Formula; Symmetry; Method; Result
ZrHfC2; R-3m; GGA-PBEsol; "volume of the unit cell (hexagonal axes) 149.6 Å³; number of formula units Z 3; volume per atom 12.47 Å³"
WTe; P63/m; r2SCAN+rVV10; "cell volume 327.2 Å³; number of formula units Z 6"
YbAuIn2; Cmcm; GGA-PBEsol; "volume of the conventional unit cell 361.7 Å³; number of formula units Z 4; volume per atom 22.60 Å³"
CaGe(BO3)2; R-3; r²SCAN; volume of the unit cell (hexagonal axes, Z = 3) 300.0 Å³
PbCdSSe; Pmm2; GGA-PBEsol; "unit cell volume (Z = 1) 125.1 Å³; volume per atom 31.26 Å³"
LaAu2GeSi; I4mm; HISS; "volume of the conventional unit cell 199.9 Å³; number of atoms in the cell 10"
Ba2GaNbN4; Cmc21; HSE; volume of the unit cell (Z = 4) 573.8 Å³
HfZr4C4; I4/m; PET-MAD-S 1.6 (machine-learned potential); "unit-cell volume 260.1 Å³; number of atoms in the cell 18"
ordered WSe0.5Te1.5; P3m1; optB88-vdW; "cell volume 153.8 Å³; number of atoms in the cell 6"
TlCuTiTe3; P21/m; PET-OMat-S (machine-learned potential); volume of the unit cell (12 atoms) 338.5 Å³
Hf4AlN2; Cmcm; r2SCAN+rVV10; conventional cell volume (28 atoms) 419.7 Å³
MgBaSi; P4/nmm; LDA; "unit-cell volume (Z = 2) 164.8 Å³; volume per atom 27.46 Å³"